compound  symmetry  functional  cell volume V [Å³]  number of formula units Z
cubic Pt6AlIn  Fm-3m  HSE06  491.4  4
orthorhombic TaV2Ni6Hg3  Cmmm  HISS+SOC  329.9  2